First-principles data

Task: estimate the r²SCAN result for a (110) slab of AgCuF8Ni2 (space group Cmmm, no. 65) (terminated by half a layer of AgCu over 2 F).
Answer: surface energy γ 0.72 J m-2

Task: estimate the r²SCAN result for a (201) slab of Ca2Ge7O16 (space group P-4b2, no. 117).
Answer: surface energy γ 1.07 J m-2

Task: estimate the r²SCAN result for a (100) slab of CdAs2 (cadmium diarsenide) (space group Pna21, no. 33).
Answer: surface energy γ 0.35 J m-2

Task: estimate the r²SCAN result for a (110) slab of H13Sr2Ta4 (space group F-43m, no. 216) (remark: perhaps lowered by a distortion).
Answer: surface energy γ 1.20 J m-2

Q: What does r²SCAN give for a (013) slab of CoSi4Tc3Th2 (space group Ibam, no. 72) (non-spin-polarized)?
A: The surface energy γ is 1.78 J m-2.

Task: estimate the BEEF-vdW result for a (110) slab of F6K2NaZn (space group Fm-3m, no. 225) (film 8.8 angstroms in thickness) (remark: doubtful: it includes the strain energy of another functional's geometry).
Answer: surface energy γ 0.53 J m-2

Task: estimate the r²SCAN result for a (118) slab of Cr2Ni9Ti (space group I4/mmm, no. 139).
Answer: surface energy γ 2.47 J m-2

Q: What does r²SCAN give for a (0001) slab of SbSnTe3 (space group R3m, no. 160)?
A: The surface energy γ is 0.06 J m-2.

Task: estimate the optB88-vdW result for a (001) slab of C2Nb2V (space group C2/m, no. 12) (film 16.5 angstroms in thickness) (remark: doubtful: it includes the strain energy of another functional's geometry).
Answer: surface energy γ 2.79 J m-2

Task: estimate the r²SCAN result for a (101) slab of Mn8Pt7Si (space group I4/mmm, no. 139).
Answer: surface energy γ 1.82 J m-2

Q: What does PET-MAD-S 1.6 (machine-learned potential) give for a (001) slab of AsRhSc (space group Pnma, no. 62) (film 3.7 angstroms in thickness)?
A: The surface energy γ is 1.65 J m-2.

Q: What does r²SCAN give for a (11-26) slab of Fe4Zn (space group R-3m, no. 166)?
A: The surface energy γ is 2.28 J m-2.

Q: What does r²SCAN give for a (201) slab of CdNi2Pr2 (space group P4/mbm, no. 127) (terminated by Ni over Pr)?
A: The surface energy γ is 1.00 J m-2.

Task: estimate the GGA-PBEsol result for a (01-11) slab of N8TiZn4Zr3 (space group P3m1, no. 156).
Answer: surface energy γ 1.36 J m-2

Q: What does r²SCAN give for a (310) slab of Si2VZr2 (space group P4/mbm, no. 127)?
A: The surface energy γ is 2.08 J m-2.

Task: estimate the GGA-PBEsol result for the (100) surface of Sc2Pd2Ga (space group Immm) (4.3 Å film).
Answer: surface energy γ 1.58 J m-2

Q: What does HSE give for a (10-11) slab of As2Na2Th (space group P-3m1, no. 164) (film 13.7 angstroms in thickness)?
A: The surface energy γ is 1.39 J m-2.

Task: estimate the r²SCAN result for the (001) surface of Cu2RhIrRe2S8 (space group I-42m) (remark: may be polar).
Answer: surface energy γ 0.91 J m-2

Task: estimate the r²SCAN result for the (211) surface of BaTaO3 (space group Pm-3m).
Answer: surface energy γ 1.31 J m-2

Q: What does r²SCAN give for the (001) surface of Ag2CuPTeSe3 (space group Pmn21) (remark: may be polar)?
A: The surface energy γ is 0.23 J m-2.

Q: What does HISS give for a (100) slab of GeNiPt5Si2 (space group I-4m2, no. 119) (film 5.8 angstroms in thickness) (remark: doubtful: it includes the strain energy of another functional's geometry)?
A: The surface energy γ is 1.52 J m-2.

Task: estimate the r²SCAN+rVV10 result for the (101) surface of chalcopyrite CdSiAs2 (space group I-42d).
Answer: surface energy γ 0.90 J m-2

Q: What does HSE give for a (100) slab of CaGaSiZn2 (space group I-4m2, no. 119) (film 8.0 angstroms in thickness) (remark: doubtful: it includes the strain energy of another functional's geometry)?
A: The surface energy γ is 0.72 J m-2.

Task: estimate the HSE result for the (10-10) surface of MgScCu2 (space group P63/mmc) (7.6 Å film) (remark: doubtful: it includes the strain energy of another functional's geometry).
Answer: surface energy γ 1.57 J m-2